Calculated properties

| Formula | Symmetry | System | Functional | Longitudinal elastic modulus (AMSET input) [GPa] |
|---|---|---|---|---|
| AlSiP | P3m1 | temperature: 600, bands: hse06, carriers: electrons, doping: 19 | strained cells' stresses (r2SCAN) | 165 |
| MgZrO3 | R3c | - | strained cells' stresses (r2SCAN) | 280 |